First-principles data

r2SCAN+U gives BiCrO4 (space group I41/a) (remark: the magnetic order is undecided) a magnetic moment of 1.00 μB/formula unit.
r2SCAN gives CHg2Th3 (space group Cmmm) a magnetic moment of 0.00 μB/formula unit.
r2SCAN+U+rVV10 predicts that BiCoGaO6 (space group P6322) has a magnetic moment of 0.00 μB/formula unit.
r2SCAN gives As2NiRbV (space group P4/nmm) a magnetic moment of 0.00 μB/formula unit.
r2SCAN predicts that LiRu2Sn (space group Fm-3m) has a magnetic moment of 1.43 μB/formula unit.
HSEsol predicts that Al5K4NaTe10 (space group I4/m) has a magnetic moment of 0.00 μB/formula unit.
HSE06 predicts that Ca2FeO6Ta (space group P4/mmm) (remark: another spin order may be lower) has a magnetic moment of 5.0 μB/formula unit.
r2SCAN+rVV10 gives BaCaGeTe4 (space group I-4) a magnetic moment of 0.00 μB/formula unit.
r2SCAN predicts that LaO3 (space group P-4m2) has a magnetic moment of 0.00 μB/formula unit.
LDA (VWN) gives Fe4Mn (space group R-3m) a magnetic moment of 8.99 μB/formula unit.
r2SCAN gives KAgSe (space group P63/mmc) a magnetic moment of 0.00 μB/formula unit.
r2SCAN+U gives Ba2Ni2O5 (space group Aea2) a magnetic moment of 0.00 μB/formula unit.
r2SCAN+rVV10 gives FeLi2P2S6 (space group P312) (remark: another spin order may be lower) a magnetic moment of 4.00 μB/formula unit.
r2SCAN+rVV10 predicts that Al2BiO6Sb (space group P-1) has a magnetic moment of 0.00 μB/formula unit.
r2SCAN gives FrRb2SnF7 (space group P4/mbm) a magnetic moment of 0.00 μB/formula unit.
r2SCANh predicts that Cu16GeS16Si8Te15Zn8 (space group P1) has a magnetic moment of 0.00 μB/formula unit.
r2SCAN predicts that GeN4Ti5 (space group P63/mmc) has a magnetic moment of 0.00 μB/formula unit.
r2SCAN+rVV10 predicts that Ir2Mn (space group Cm) has a magnetic moment of 0.00 μB/formula unit.
PBE gives Sc3Fe4Si4 (space group Immm) a magnetic moment of 0.00 μB/formula unit.
r2SCAN gives Pr3Ni4Ge4 (space group Immm) (remark: 4f moments left out) a magnetic moment of 0.00 μB/formula unit.
r2SCAN gives Au4La3Sn4 (space group Immm) a magnetic moment of 0.00 μB/formula unit.
r2SCAN+U gives Co2F6Ra (space group P-31m) a magnetic moment of 6.00 μB/formula unit.
r2SCAN predicts that B2Fe3Zr (space group P6/mmm) has a magnetic moment of 0.00 μB/formula unit.
r2SCAN predicts that Li4TlY3O8 (space group P-4m2) has a magnetic moment of 0.00 μB/formula unit.
r2SCAN gives Tl2Ba2CuO6 (space group I4/mmm) a magnetic moment of 0.00 μB/formula unit.
LDA predicts that CoFeV (space group P4/nmm) (remark: another spin order may be lower) has a magnetic moment of 1.99 μB/formula unit.
r2SCAN+rVV10 gives Na2Pa2Te6Th (space group C2/m) a magnetic moment of 0.00 μB/formula unit.
r2SCAN+U predicts that BaCaMn2O6 (space group P-62c) has a magnetic moment of 0.00 μB/formula unit.
r2SCAN predicts that H8RuTi3 (space group Pm-3m) has a magnetic moment of 0.00 μB/formula unit.
r2SCAN+rVV10 gives Cu2Mn3Te4 (space group P-42m) a magnetic moment of 0.00 μB/formula unit.
PBE gives CoCdO3 (space group R-3) (remark: another spin order may be lower) a magnetic moment of 1.00 μB/formula unit.
r2SCAN+U predicts that O24SiV5Y6 (space group I-4m2) (remark: the magnetic order is undecided) has a magnetic moment of 1.00 μB/formula unit.